HSE06 gives tetragonal BaS₃ (P-42₁m, no. 113) (carriers: holes) a smallest principal hole effective mass (HSE06) of 1.37 m_e, a HSE06-calculated hole mass m_h along the highest-mass direction of 1.80 m_e, an assured HSE06 hole DOS effective mass of 1.54 m_e, a valence band complexity factor N_v*K* from HSE06 of 0.9, an assured hole Fermi surface complexity factor (HSE06) of 0.9 and a HSE06 minimum direct VB1–VB2 splitting near the VBM of 0.04 eV.